| compound | space group | method | result |
|---|---|---|---|
| La6MnZnN2 | I4/mmm | DFT-PBEsol | near-Fermi-level density of states (DOS, window half-width ≈ 0.2 eV) 0.975 states/eV per atom; spin polarization near E_F -8.12 %; max. atomic spin moment m_s 3.746 μ_B |
| Y₂Ti₂Co₁₅ | R3̄m | DFT (r2SCAN) | shear elastic modulus 67 GPa; modulus of elasticity in tension 176 GPa |